DFT results

We ran DFT-r2SCAN on rhombohedral Mo6NdS8 (R-3) and found that its unscreened Drude ħω_p is 1.43 eV, its lowest bare plasma energy over all polarisations is 1.02 eV, its lowest volume plasmon energy Ep is 20.43 eV, its αs (opaque sample) is 61 %, its VLT (10 nm film) is 27 % and its hyperbolic bandwidth is 0.00 eV.
When the Ag_i defect in triclinic AgBi3O10P2 (P1) (in equilibrium with the phases into which the crystal would decompose) is calculated with r2SCAN with HSE06 band edges, the ΔEf(q = +1) with the Fermi energy at the VBM is 0.17 eV, the ΔEf(q = 0) with the Fermi energy at the VBM is 2.60 eV and the ΔEf(q = -1) with the Fermi energy at the VBM is 5.09 eV.
We ran Boltzmann equation in r2SCAN on triclinic BiNbO6Ti (P1) and found that its r2SCAN BTE coherent share of κ_lat at 300 K is 26.48 %, its max-to-min anisotropy ratio of the phonon thermal conductivity at 300 K from r²SCAN BTE calculations is 1.82, its 300 K lattice thermal conductivity (LTC) in the lowest-κ direction from r2SCAN Boltzmann transport calculations is 1.77 W/(m K), its mean relative spectral width of the phonon modes at 300 K from Boltzmann transport theory at the r²SCAN level is 3.69 % and its lattice thermal conductivity (κxx + κyy + κzz)/3 at 300 K in r2SCAN is 2.39 W/(m K).
We ran r2SCAN+rVV10 on glassy 52HfO2–31ZrO2–17SiO2 (mol%) (remark: a learned potential made the glass) and found that its harmonic cV at 500 K is 0.415 J/g·K and its harmonic cV at 600 K is 0.431 J/g·K.
When orthorhombic Cu4RuZn5 (Pmmm) is calculated with DFT-r2SCAN, the maximum ρλ over the transport axes is 20.6 ×10⁻¹⁶ Ω m².
When orthorhombic Cd3GaZr2 (Fmmm) is calculated with DFT-PBEsol, the computed electronic band gap is 0.00 eV.
We ran DFT-r2SCAN on tetragonal NZr2 (P4_2/mnm) and found that its minimum Zr–N interatomic distance is 2.27 Å.
When Sc2MgZrC (P4/mmm) is calculated with DFT-r2SCAN, the unscreened Drude ħω_p is 2.14 eV, the lowest bare plasma energy over all polarisations is 2.05 eV, the lowest volume plasmon energy Ep is 8.05 eV, the αs (opaque sample) is 52 %, the VLT (10 nm film) is 25 % and the hyperbolic bandwidth is 0.00 eV.
When the Mg_Na defect in orthorhombic BaNaO9P3 (P2_12_12_1) (in the growth that favours it most) is calculated with r2SCAN with HSE06 band edges (remark: further charges may be stable), the ΔEf(q = +1) with the Fermi energy at the VBM is -3.25 eV.
We ran DFT-PBEsol on trigonal B3NP2 (P3m1) and found that its atomic volume is 9.7 Å³ per atom.
When orthorhombic Co3CuY3 (Cmcm) is calculated with DFT-r2SCAN, the computed electronic band gap is 0.00 eV.
When rhombohedral NiO6Sc2Ti (R3) is calculated with r2SCAN+U and HSE06, the single-crystal elastic constant C15 is 1.7 GPa.
When the (221) surface of MgMo3Co4Ge4 (P-43m) (no spin) is calculated with r2SCAN+rVV10, the specific surface energy is 2.62 J m-2.
We ran DFT-r2SCAN on tetragonal GaMoO6Sc (P4_2nm) and found that its minimum Mo–O interatomic distance is 1.87 Å, its minimum Ga–O interatomic distance is 1.97 Å and its minimum Sc–O interatomic distance is 2.07 Å.
When rhombohedral GaMg3Sr2 (R-3m) is calculated with DFT-r2SCAN, the maximum ρλ over the transport axes is 16.8 ×10⁻¹⁶ Ω m².
When the Pb_In defect (site 1 of 5) in monoclinic GaIn5P4Sb2 (Pm) (1 in 10) is calculated with DFT-PBEsol, the computed energy gap between occupied and unoccupied states is 0.000 eV.
When SmPt3B (P4mm) is calculated with DFT-r2SCAN, the absorption cross section per unit volume of a small sphere in water from 400 to 700 nm is 12 μm²/μm³ and the absorption cross section per unit volume of a small sphere in water from 700 to 1350 nm is 2.9 μm²/μm³.
We ran DFT-r2SCAN on tetragonal Al4MnRh5 (P4/mmm) and found that its ε′(633 nm) is 0.79 and its Im(ε) at 633 nm is 20.
When orthorhombic Ca3H2Pb (Cmcm) (at 600 K) is calculated with DFT-r2SCAN, the frequency below which phonons contribute 50% of κL in 100 nm grains is 47 cm-1 and the frequency below which phonons contribute 90% of κL in 100 nm grains is 219 cm-1.
When C9H9BrO3 (P21) is calculated with r2SCAN+rVV10, the Br 4p PDOS per atom integrated over occupied states is 5.0 and the bromine 4p band centre (filled states only, valence band top at zero) is -2.34 eV.
When the silver(001)–anti-rutile-type dititanium nitride (110) interface is calculated with r2SCAN+rVV10, the work of interfacial separation per unit area is 2.54 J m-2, the work of adhesion Wad (at most 2γ_metal) is 2.54 J m-2, the contact angle is 17 degrees and the equilibrium interface separation deq is 1.70 Å.
When orthorhombic Al2BaSe4 (Cccm) is calculated with DFT-PBEsol, the low-frequency dielectric constant is 8.9.
We ran r2SCAN+rVV10 on monoclinic C14H22 (P2_1/c) and found that its mean Bader effective charge QB of C is -0.01 e and its mean Bader effective charge QB of H is 0.01 e.
We ran DFT-r2SCAN on monoclinic Mo2O8Pa (Cm) and found that its effective density of states at the valence band edge at 300 K is 8.3e+20 per cm³, its E(VB) − E(VB−1) in the spin channel of the valence-band maximum is 2.86 eV and its absolute energy difference between the majority- and minority-spin VBMs is 2.88 eV.